[r2SCAN with the gap of HSE06, with independent particles] Bi₂SrO₄ in C2/m, no. 12, gap: HSE06, wavelength: 193, period: 100, width: 30, height: 120: n_film(193 nm) = 2.23, Im(ñ) of the film at 193 nm = 1.18